[DFT (r2SCAN)] BaPd3As2 (C2/m, no. 12): Ba 5p electron count per atom (filled states) = 6.0, EF-referenced center of mass of the occupied Ba 5p partial DOS = -13.66 eV, Pd 4d electron count per atom (filled states) = 9.3, EF-referenced center of mass of the occupied Pd 4d partial DOS = -3.17 eV, As 4s electron count per atom (filled states) = 1.7, EF-referenced center of mass of the occupied As 4s partial DOS = -11.43 eV
[r²SCAN+rVV10] SnSi2Te6 (C2/c, no. 15): Sn 5s electron count per atom (filled states) = 1.9, VBM-referenced center of mass of the occupied Sn 5s partial DOS = -6.22 eV, Sn 5p electron count per atom (filled states) = 2.0, Si 3p electron count per atom (filled states) = 2.5, Te 5s electron count per atom (filled states) = 1.8, VBM-referenced center of mass of the occupied Te 5s partial DOS = -11.33 eV
[DFT (r2SCAN)] BaGaGeH (P3m1): Ba 5p electron count per atom (filled states) = 6.0, VBM-referenced center of mass of the occupied Ba 5p partial DOS = -13.28 eV, Ga 4s electron count per atom (filled states) = 1.1, VBM-referenced center of mass of the occupied Ga 4s partial DOS = -6.87 eV, Ga 4p electron count per atom (filled states) = 2.2, VBM-referenced center of mass of the occupied Ga 4p partial DOS = -3.59 eV
[DFT (r2SCAN)] YScIrZn (F-43m, no. 216): Y 4d electron count per atom (filled states) = 2.5, EF-referenced center of mass of the occupied Y 4d partial DOS = -2.47 eV, Sc 3d electron count per atom (filled states) = 1.9, EF-referenced center of mass of the occupied Sc 3d partial DOS = -2.10 eV, Ir 5d electron count per atom (filled states) = 8.1, EF-referenced center of mass of the occupied Ir 5d partial DOS = -2.66 eV
[r²SCAN+rVV10] Ag2InGaSe4 (I-4, no. 82): Ag 4d electron count per atom (filled states) = 9.8, VBM-referenced center of mass of the occupied Ag 4d partial DOS = -3.25 eV, In 5s electron count per atom (filled states) = 1.0, VBM-referenced center of mass of the occupied In 5s partial DOS = -6.33 eV, In 5p electron count per atom (filled states) = 1.6, Ga 4s electron count per atom (filled states) = 1.0
[r²SCAN+U] MnSc2TiO6 (P21/c, no. 14): Mn 3d electron count per atom (filled states) = 5.2, VBM-referenced center of mass of the occupied Mn 3d partial DOS = -2.83 eV, Sc 3d electron count per atom (filled states) = 1.2, VBM-referenced center of mass of the occupied Sc 3d partial DOS = -4.34 eV, Ti 3d electron count per atom (filled states) = 1.9, VBM-referenced center of mass of the occupied Ti 3d partial DOS = -4.81 eV
[DFT (r2SCAN)] ErMgAg (P-62m, no. 189): Er 5d electron count per atom (filled states) = 2.3, EF-referenced center of mass of the occupied Er 5d partial DOS = -1.67 eV, Ag 4d electron count per atom (filled states) = 9.8, EF-referenced center of mass of the occupied Ag 4d partial DOS = -5.44 eV
[DFT (r2SCAN)] Fe6BC (Pmc21): Fe 3d electron count per atom (filled states) = 6.7, EF-referenced center of mass of the occupied Fe 3d partial DOS = -2.85 eV, B 2p electron count per atom (filled states) = 2.9, EF-referenced center of mass of the occupied B 2p partial DOS = -4.58 eV, C 2p electron count per atom (filled states) = 3.6, EF-referenced center of mass of the occupied C 2p partial DOS = -5.66 eV
[r²SCAN+rVV10] As2S5 (C2/c, no. 15): As 4s electron count per atom (filled states) = 1.8, VBM-referenced center of mass of the occupied As 4s partial DOS = -10.29 eV, As 4p electron count per atom (filled states) = 2.7, S 3p electron count per atom (filled states) = 4.3, VBM-referenced center of mass of the occupied S 3p partial DOS = -3.15 eV
[r²SCAN+rVV10] (C6H10N2)Cl2 (P-1, no. 2): Cl 3p electron count per atom (filled states) = 5.7, VBM-referenced center of mass of the occupied Cl 3p partial DOS = -0.86 eV
[DFT (r2SCAN)] ScCoIn5 (P4/mmm, no. 123): Sc 3d electron count per atom (filled states) = 2.0, EF-referenced center of mass of the occupied Sc 3d partial DOS = -1.88 eV, Co 3d electron count per atom (filled states) = 8.1, EF-referenced center of mass of the occupied Co 3d partial DOS = -1.37 eV, In 5s electron count per atom (filled states) = 1.1, EF-referenced center of mass of the occupied In 5s partial DOS = -5.97 eV
[DFT (r2SCAN)] Ca3PtCu (Pmmn, no. 59): Pt 5d electron count per atom (filled states) = 9.5, EF-referenced center of mass of the occupied Pt 5d partial DOS = -3.23 eV, Cu 3d electron count per atom (filled states) = 9.9, EF-referenced center of mass of the occupied Cu 3d partial DOS = -2.91 eV
[r²SCAN+U] Sr7CaMn2Fe6O24 (Amm2): Mn 3d electron count per atom (filled states) = 4.8, EF-referenced center of mass of the occupied Mn 3d partial DOS = -3.96 eV, Fe 3d electron count per atom (filled states) = 5.6, EF-referenced center of mass of the occupied Fe 3d partial DOS = -5.96 eV, O 2p electron count per atom (filled states) = 5.1, EF-referenced center of mass of the occupied O 2p partial DOS = -2.51 eV
[DFT (r2SCAN)] Nd4Re2O11 (P42/n): Nd 5d electron count per atom (filled states) = 1.2, VBM-referenced center of mass of the occupied Nd 5d partial DOS = -4.49 eV, Re 5d electron count per atom (filled states) = 4.3, VBM-referenced center of mass of the occupied Re 5d partial DOS = -5.43 eV, O 2p electron count per atom (filled states) = 4.8, VBM-referenced center of mass of the occupied O 2p partial DOS = -4.17 eV
[DFT (r2SCAN)] Y2Cu5Zn5 (Pmmm, no. 47): Y 4d electron count per atom (filled states) = 2.6, EF-referenced center of mass of the occupied Y 4d partial DOS = -2.30 eV, Cu 3d electron count per atom (filled states) = 9.8, EF-referenced center of mass of the occupied Cu 3d partial DOS = -3.15 eV, Zn 3d electron count per atom (filled states) = 10, EF-referenced center of mass of the occupied Zn 3d partial DOS = -7.59 eV
[r²SCAN+rVV10] K2AgGeCl5 (Cmc21, no. 36): K 3p electron count per atom (filled states) = 6.0, VBM-referenced center of mass of the occupied K 3p partial DOS = -12.67 eV, Ag 4d electron count per atom (filled states) = 9.9, VBM-referenced center of mass of the occupied Ag 4d partial DOS = -1.96 eV, Ge 4s electron count per atom (filled states) = 1.9, VBM-referenced center of mass of the occupied Ge 4s partial DOS = -6.06 eV